First-principles data

## Ni13Ga5 (C2/m)
DFT-r2SCAN results
Ni-3d N(E_F) per eV per Ni atom: 0.79
Ga-4s N(E_F) per eV per Ga atom: 0.053
Ga-4p N(E_F) per eV per Ga atom: 0.13

## ZrTi2Ga (P2/m)
DFT-r2SCAN results
Zr-4d N(E_F) per eV per Zr atom: 0.95
Ti-3d N(E_F) per eV per Ti atom: 0.99
Ga-4s N(E_F) per eV per Ga atom: 0.015
Ga-4p N(E_F) per eV per Ga atom: 0.20

## FeRuIrSi (F-43m)
DFT-r2SCAN results
Fe-3d N(E_F) per eV per Fe atom: 1.27
Ru-4d N(E_F) per eV per Ru atom: 0.31
Ir-5d N(E_F) per eV per Ir atom: 0.31
Si-3p N(E_F) per eV per Si atom: 0.097

## La3Ag3Ga (C2/m)
DFT-r2SCAN results
La-5d N(E_F) per eV per La atom: 1.15
La-4f N(E_F) per eV per La atom: 0.13
Ag-4d N(E_F) per eV per Ag atom: 0.058
Ga-4s N(E_F) per eV per Ga atom: 0.032
Ga-4p N(E_F) per eV per Ga atom: 1.14

## NdPd2Ge2 (I4/mmm)
DFT-r2SCAN results
Nd-5d N(E_F) per eV per Nd atom: 0.71
Pd-4d N(E_F) per eV per Pd atom: 0.35
Ge-4s N(E_F) per eV per Ge atom: 0.050
Ge-4p N(E_F) per eV per Ge atom: 0.36

## Pd4Pt4In (I4/mmm)
DFT-r2SCAN results
Pd-4d N(E_F) per eV per Pd atom: 0.88
Pt-5d N(E_F) per eV per Pt atom: 1.18
In-5s N(E_F) per eV per In atom: 0.078
In-5p N(E_F) per eV per In atom: 0.15

## Sc4GeTeSe2 (P2/m)
DFT-r2SCAN results
Sc-3d N(E_F) per eV per Sc atom: 0.69
Ge-4s N(E_F) per eV per Ge atom: 0.003
Ge-4p N(E_F) per eV per Ge atom: 0.082
Te-5s N(E_F) per eV per Te atom: 0.003
Te-5p N(E_F) per eV per Te atom: 0.062
Se-4p N(E_F) per eV per Se atom: 0.053

## LaRhCuAl2 (P4/nmm)
DFT-r2SCAN results
La-5d N(E_F) per eV per La atom: 0.90
La-4f N(E_F) per eV per La atom: 0.079
Rh-4d N(E_F) per eV per Rh atom: 0.20
Cu-3d N(E_F) per eV per Cu atom: 0.12
Al-3p N(E_F) per eV per Al atom: 0.49

## Y4SiSb2 (I-42d)
r²SCAN+rVV10 results
Y-4d N(E_F) per eV per Y atom: 0.80
Si-3p N(E_F) per eV per Si atom: 0.11
Sb-5s N(E_F) per eV per Sb atom: 0.008
Sb-5p N(E_F) per eV per Sb atom: 0.090

## La5Ge2Sb2 (Cmce)
r²SCAN+rVV10 results
La-5d N(E_F) per eV per La atom: 1.12
La-4f N(E_F) per eV per La atom: 0.075
Ge-4s N(E_F) per eV per Ge atom: 0.005
Ge-4p N(E_F) per eV per Ge atom: 0.10
Sb-5s N(E_F) per eV per Sb atom: 0.009
Sb-5p N(E_F) per eV per Sb atom: 0.085

## LaNiSi (P21/c)
DFT-r2SCAN results
La-5d N(E_F) per eV per La atom: 0.94
La-4f N(E_F) per eV per La atom: 0.095
Ni-3d N(E_F) per eV per Ni atom: 0.47
Si-3p N(E_F) per eV per Si atom: 0.38

## La3TeS2 (P-3m1)
r²SCAN+rVV10 results
La-5d N(E_F) per eV per La atom: 0.76
La-4f N(E_F) per eV per La atom: 0.19
Te-5s N(E_F) per eV per Te atom: 0.003
Te-5p N(E_F) per eV per Te atom: 0.066
S-3p N(E_F) per eV per S atom: 0.066

## Ca2Zn4InAl3 (P-4m2)
DFT-r2SCAN results
Ca-3d N(E_F) per eV per Ca atom: 0.37
Zn-3d N(E_F) per eV per Zn atom: 0.012
In-5s N(E_F) per eV per In atom: 0.037
In-5p N(E_F) per eV per In atom: 0.35
Al-3p N(E_F) per eV per Al atom: 0.50

## Sc3Ni4Sn2 (P-3m1)
DFT-r2SCAN results
Sc-3d N(E_F) per eV per Sc atom: 0.59
Ni-3d N(E_F) per eV per Ni atom: 0.68
Sn-5s N(E_F) per eV per Sn atom: 0.022
Sn-5p N(E_F) per eV per Sn atom: 0.45

## La2Mn2Si2C (C2/m)
DFT-r2SCAN results
La-5d N(E_F) per eV per La atom: 0.49
La-4f N(E_F) per eV per La atom: 0.065
Mn-3d N(E_F) per eV per Mn atom: 0.76
Si-3p N(E_F) per eV per Si atom: 0.12
C-2p N(E_F) per eV per C atom: 0.19

## V12CoAl3 (Pmmm)
DFT-r2SCAN results
V-3d N(E_F) per eV per V atom: 1.30
Co-3d N(E_F) per eV per Co atom: 0.47
Al-3p N(E_F) per eV per Al atom: 0.23

## ScTiCoRh (P4mm)
DFT-r2SCAN results
Sc-3d N(E_F) per eV per Sc atom: 0.34
Ti-3d N(E_F) per eV per Ti atom: 0.66
Co-3d N(E_F) per eV per Co atom: 0.17
Rh-4d N(E_F) per eV per Rh atom: 0.20

## MoNi3Pt3 (P63/m)
DFT-r2SCAN results
Mo-4d N(E_F) per eV per Mo atom: 0.86
Ni-3d N(E_F) per eV per Ni atom: 0.66
Pt-5d N(E_F) per eV per Pt atom: 0.54

## Mo2CoNi (Pmm2)
DFT-r2SCAN results
Mo-4d N(E_F) per eV per Mo atom: 0.62
Co-3d N(E_F) per eV per Co atom: 0.51
Ni-3d N(E_F) per eV per Ni atom: 0.70

## Mg2CuAu4In (R-3m)
DFT-r2SCAN results
Cu-3d N(E_F) per eV per Cu atom: 0.088
Au-5d N(E_F) per eV per Au atom: 0.058
In-5s N(E_F) per eV per In atom: 0.10
In-5p N(E_F) per eV per In atom: 0.44

## La4PdSe3 (P2/c)
r²SCAN+rVV10 results
La-5d N(E_F) per eV per La atom: 0.76
La-4f N(E_F) per eV per La atom: 0.092
Pd-4d N(E_F) per eV per Pd atom: 0.082
Se-4p N(E_F) per eV per Se atom: 0.054

## RhPd4Pt15 (P4/mmm)
DFT-r2SCAN results
Rh-4d N(E_F) per eV per Rh atom: 1.64
Pd-4d N(E_F) per eV per Pd atom: 1.45
Pt-5d N(E_F) per eV per Pt atom: 1.43

## Nb4MoIr5 (P4/mmm)
DFT-r2SCAN results
Nb-4d N(E_F) per eV per Nb atom: 0.93
Mo-4d N(E_F) per eV per Mo atom: 0.88
Ir-5d N(E_F) per eV per Ir atom: 0.42

## La3Ni2Ga3 (C2/m)
DFT-r2SCAN results
La-5d N(E_F) per eV per La atom: 0.84
La-4f N(E_F) per eV per La atom: 0.093
Ni-3d N(E_F) per eV per Ni atom: 0.43
Ga-4s N(E_F) per eV per Ga atom: 0.041
Ga-4p N(E_F) per eV per Ga atom: 0.41

## Zr3Cu2Al4 (C2/m)
DFT-r2SCAN results
Zr-4d N(E_F) per eV per Zr atom: 0.91
Cu-3d N(E_F) per eV per Cu atom: 0.15
Al-3p N(E_F) per eV per Al atom: 0.19

## AgCuZnGeTe4 (I-4)
r²SCAN+rVV10 results
Ag-4d N(E_F) per eV per Ag atom: 0.016
Cu-3d N(E_F) per eV per Cu atom: 0.041
Zn-3d N(E_F) per eV per Zn atom: 0.001
Ge-4s N(E_F) per eV per Ge atom: 0.018
Ge-4p N(E_F) per eV per Ge atom: 0.002
Te-5s N(E_F) per eV per Te atom: 0.001

## FeNi3P2 (Ibam)
DFT-r2SCAN results
Fe-3d N(E_F) per eV per Fe atom: 0.32
Ni-3d N(E_F) per eV per Ni atom: 0.29
P-3p N(E_F) per eV per P atom: 0.098

## La2Pd2GeSb (P-6m2)
DFT-r2SCAN results
La-5d N(E_F) per eV per La atom: 0.43
La-4f N(E_F) per eV per La atom: 0.063
Pd-4d N(E_F) per eV per Pd atom: 0.28
Ge-4s N(E_F) per eV per Ge atom: 0.009
Ge-4p N(E_F) per eV per Ge atom: 0.87
Sb-5s N(E_F) per eV per Sb atom: 0.011

## ScMnZn11 (C2/m)
DFT-r2SCAN results
Sc-3d N(E_F) per eV per Sc atom: 0.66
Mn-3d N(E_F) per eV per Mn atom: 0.51
Zn-3d N(E_F) per eV per Zn atom: 0.006

## Ca2Rh5AlP2 (P4/mbm)
DFT-r2SCAN results
Ca-3d N(E_F) per eV per Ca atom: 0.068
Rh-4d N(E_F) per eV per Rh atom: 0.30
Al-3p N(E_F) per eV per Al atom: 0.21
P-3p N(E_F) per eV per P atom: 0.17

## HfRuP (Pnma)
DFT-r2SCAN results
Hf-5d N(E_F) per eV per Hf atom: 0.66
Ru-4d N(E_F) per eV per Ru atom: 0.83
P-3p N(E_F) per eV per P atom: 0.16

## GaZrSe (I4/mmm)
DFT-r2SCAN results
Ga-4s N(E_F) per eV per Ga atom: 0.019
Ga-4p N(E_F) per eV per Ga atom: 0.43
Zr-4d N(E_F) per eV per Zr atom: 0.50
Se-4p N(E_F) per eV per Se atom: 0.18